Calculated properties

Within r2SCAN+U, trigonal Sr3CrTa2O9 (#164) is found to have a permittivity at 633 nm (ε1) of 2.6 and a permittivity at 633 nm (ε2) of 0.19.

monoclinic Ba2AgSb2 (#12) was studied in r2SCAN+rVV10, where its permittivity at 633 nm (ε1) equals 13 and its permittivity at 633 nm (ε2) equals 15.

tetragonal Ni8P (#139) was studied in r²SCAN, where its permittivity at 633 nm (ε1) equals -13 and its permittivity at 633 nm (ε2) equals 22.

cubic Sc3AgC (#221) was studied in r²SCAN, where its permittivity at 633 nm (ε1) equals 12 and its permittivity at 633 nm (ε2) equals 12.

rhombohedral Ti2V3Cr (#166) was studied in r²SCAN, where its permittivity at 633 nm (ε1) equals -1.5 and its permittivity at 633 nm (ε2) equals 35.

tetragonal Co2GaAl (#123) was studied in r²SCAN, where its permittivity at 633 nm (ε2) equals 16.

Within r²SCAN, hexagonal CaPd2Ag3 (#191) is found to have a permittivity at 633 nm (ε1) of -5.4 and a permittivity at 633 nm (ε2) of 9.0.

Within r²SCAN, hexagonal BaAg2Al (#194) is found to have a permittivity at 633 nm (ε1) of -9.6 and a permittivity at 633 nm (ε2) of 10.

orthorhombic CaLaNi2 (#38) was studied in r²SCAN, where its permittivity at 633 nm (ε1) equals 0.57 and its permittivity at 633 nm (ε2) equals 18.

hexagonal Mg2IrIn3 (#194) was studied in r²SCAN, where its permittivity at 633 nm (ε1) equals 0.95 and its permittivity at 633 nm (ε2) equals 22.

Within r²SCAN, tetragonal TiFeCo2 (#123) is found to have a permittivity at 633 nm (ε1) of 9.5 and a permittivity at 633 nm (ε2) of 29.

tetragonal CaMg4Ga2 (#136) was studied in r²SCAN, where its permittivity at 633 nm (ε1) equals -12 and its permittivity at 633 nm (ε2) equals 24.